First-principles data

With r2SCAN+D3(BJ)-ATM+SOC, we obtain for CsBr2 (C2/m) a cell volume V (Z = 4) of 549.6 Å³.

With rVV10, we obtain for TaWSe2Te2 (P3m1) a cell volume V of 148.2 Å³, a number of formula units Z of 1 and a volume per atom of 24.69 Å³.

Calculations on Ni3Fe5AlCr3O15N (Cm) with r2SCAN yield a cell volume V of 562.8 Å³ and a number of formula units Z of 2.

Calculations on IrCo2Cu2Al5 (C2/m) with PBEsol yield a cell volume V of 267.5 Å³ and a number of atoms in the cell of 20.

Calculations on ZnIn (Pm-3m) with r2SCAN yield a cell volume V (2 atoms) of 41.38 Å³.

With r2SCAN+rVV10, we obtain for Mn12F23 (Imm2) a cell volume V (70 atoms) of 910.7 Å³.

With MACE-MPA-0 (machine-learned potential), we obtain for Ni3Cu2Ge (Cmmm) a cell volume V (12 atoms) of 139.6 Å³.

With PBEsol, we obtain for SrAuSi3 (Fmm2) a cell volume V (20 atoms) of 380.2 Å³.

Calculations on Cs2SnO3 (Cmcm) with r2SCAN yield a cell volume V (24 atoms) of 512.9 Å³.

Calculations on Cs4LiI5 (R-3m) with r2SCAN yield a cell volume V (hexagonal axes, 30 atoms) of 1553 Å³ and a volume per atom of 51.76 Å³.

Calculations on RaH2Br4 (Fdd2) with r2SCAN+rVV10 yield a cell volume V (56 atoms) of 1534 Å³.

With vdW-DF-C09, we obtain for ScCu4Al (F-43m) a cell volume V (24 atoms) of 326.1 Å³.

Calculations on AlGaSSe2 (P4_3) with SG4 yield a cell volume V (Z = 4) of 538.1 Å³ and a volume per atom of 26.90 Å³.

Calculations on GeSi3 (P-4m2) with r2SCAN+rVV10 yield a cell volume V of 82.40 Å³ and a number of formula units Z of 1.

Calculations on HfWO5 (Pm) with SevenNet-l3i5 (machine-learned potential) yield a cell volume V (Z = 1) of 100.2 Å³.

Calculations on NaCuIn2Se4 (Ama2) with PBEsol+D3(BJ) yield a cell volume V of 810.3 Å³ and a number of formula units Z of 4.

With HSE06, we obtain for AgGaTe2 (I-42d) a cell volume V of 494.2 Å³ and a number of formula units Z of 4.

Calculations on PtNi3Ge4 (Pm) with MACE-MPA-0 (machine-learned potential) yield a cell volume V of 116.6 Å³ and a number of formula units Z of 1.

With r2SCAN+rVV10, we obtain for ordered CdIn3SnAs0.5P4.5 (C2) a cell volume V of 1024 Å³, a number of atoms in the cell of 40 and a volume per atom of 25.61 Å³.

With r2SCAN+U+rVV10, we obtain for MnF2 (I41/amd) a cell volume V (12 atoms) of 175.8 Å³.

Calculations on InAuSn (I4/mmm) with r2SCAN yield a cell volume V of 279.4 Å³ and a number of atoms in the cell of 12.

Calculations on Pb5C3Ge2 (I-4m2) with r2SCAN yield a cell volume V of 472.7 Å³ and a number of atoms in the cell of 20.

With vdW-DF3-opt2, we obtain for ReTeS (F-43m) a cell volume V of 1025 Å³ and a number of formula units Z of 16.

With MACE-MPA-0 (machine-learned potential), we obtain for CaAl2O4 (P2_1/m) a cell volume V of 149.4 Å³ and a number of atoms in the cell of 14.

With r2SCAN, we obtain for La2ZnO2Cl4 (P-4m2) a cell volume V of 193.4 Å³, a number of atoms in the cell of 9 and a volume per atom of 21.49 Å³.

With PET-OMat-S (machine-learned potential), we obtain for Zr3C2N (P6_322) a cell volume V (Z = 2) of 153.4 Å³.

With r2SCAN, we obtain for V7Si (I4/mmm) a cell volume V of 209.8 Å³, a number of atoms in the cell of 16 and a volume per atom of 13.11 Å³.

Calculations on Hg2CdSeTe2 (Cm) with PET-OMat-S (machine-learned potential) yield a cell volume V (12 atoms) of 415.5 Å³ and a volume per atom of 34.62 Å³.

Calculations on cubic LaScO3 with PBE yield a cell volume V of 67.44 Å³ and a number of formula units Z of 1.

With LDA, we obtain for PtPb4 (Ccce) a cell volume V (20 atoms) of 519.9 Å³ and a volume per atom of 25.99 Å³.

With SevenNet-0 (machine-learned potential), we obtain for Y10ZnIn (I4/mmm) a cell volume V (Z = 2) of 727.4 Å³ and a volume per atom of 30.31 Å³.

With r2SCAN, we obtain for Ca2ZrFeO6 (Fm-3m) a cell volume V of 486.7 Å³, a number of atoms in the cell of 40 and a volume per atom of 12.17 Å³.